{"formula": "WRu2Zn", "sg": "Fm-3m", "xc": "LAK", "density of states N(E) averaged over approximately EF ± 0.2 eV [states/eV per atom]": 0.100}
{"formula": "WPt3", "sg": "I4/mmm", "case": "under an applied pressure of 5 GPa", "xc": "MS2", "density of states N(E) averaged over approximately EF ± 0.2 eV [states/eV per atom]": 0.679, "Fermi-surface average of vF [10⁵ m/s]": 4.296}